r²SCAN gives In7P3As4 (R3m, rhombohedral) a lowest optical phonon frequency at Γ (imaginary shown as negative) of 27.26 cm^-1, a mean κ_lat (T = 300 K) of 21.74 W/mK, a κ_lat ⊥ c at room temperature of 23.30 W/mK and a directionally averaged lattice thermal conductivity at room temperature without isotope scattering of 21.79 W/mK.

CHGNet 0.3.0 (machine-learned potential) predicts that brookite (titania) (under +2.25% shear between [100] and [001]) has a lowest optical phonon frequency at Γ (imaginary shown as negative) of 78.63 cm^-1.

r²SCAN gives BeHg3Te4 (P-43m, cubic) a lowest optical phonon frequency at Γ (imaginary shown as negative) of 17.16 cm^-1.

PET-OMat-S (machine-learned potential) gives Ti5Pt4Au (P4/mmm) a lowest optical phonon frequency at Γ (imaginary shown as negative) of 42.22 cm^-1.

GGA-PBEsol predicts that zinc metasilicate ilmenite (uniaxial [1-100] strain of -1.5%) has a lowest optical phonon frequency at Γ (imaginary shown as negative) of 142.0 cm^-1.

GGA-PBEsol gives ScZnRhO4 (Imma, orthorhombic) (-0.75% biaxial strain parallel to (100)) a lowest optical phonon frequency at Γ (imaginary shown as negative) of 102.5 cm^-1.

PET-OMat-S (machine-learned potential) gives Ru7PtNi2 (P3m1, trigonal) a lowest optical phonon frequency at Γ (imaginary shown as negative) of 41.86 cm^-1.

GGA-PBEsol gives Ti4NiCu3 (P4mm, tetragonal) a lowest optical phonon frequency at Γ (imaginary shown as negative) of 53.25 cm^-1.

r²SCAN gives LuSc3O6 (R-3, rhombohedral) a lowest optical phonon frequency at Γ (imaginary shown as negative) of 118.9 cm^-1, a mean κ_lat (T = 300 K) of 8.586 W/mK, a κ_lat ⊥ c at room temperature of 9.644 W/mK, a κ_ph ∥ c at room temperature of 6.468 W/mK and a directionally averaged lattice thermal conductivity at room temperature without isotope scattering of 8.588 W/mK.

GGA-PBEsol predicts that Mg5HgS2Se2Te2 (P1, triclinic) has a lowest optical phonon frequency at Γ (imaginary shown as negative) of 36.26 cm^-1, a one-third of the trace of the high-frequency dielectric tensor of 5.711 and an orientationally averaged refractive index in the long-wavelength limit of 2.390.

MACE-MPA-0 (machine-learned potential) gives Ba2BiNbO6 (C2/m, monoclinic) a lowest optical phonon frequency at Γ (imaginary shown as negative) of 38.00 cm^-1.

HSE gives La2PtCu (Amm2) a lowest optical phonon frequency at Γ (imaginary shown as negative) of 69.69 cm^-1.